First-principles data

formula	space group	theory	remark	result
Ta8Nb2Ge5	C2/m	SevenNet-0 (machine-learned potential)	-	conventional cell volume 540.3 Å³; number of atoms in the cell 30; volume per atom 18.01 Å³
FeCoO2	R-3m	PET-OMat-S (machine-learned potential)	doubtful: it relaxed to a cell whose proportions differ from the given one's by over 8%	unit cell volume (hexagonal axes, Z = 3) 122.9 Å³; volume per atom 10.24 Å³
V3W2	C2/m	DFT (r2SCAN)	-	conventional cell volume (20 atoms) 285.7 Å³
Li2TiMoSi4	P4/mmm	DFT (r2SCAN)	-	conventional cell volume 103.9 Å³; number of formula units Z 1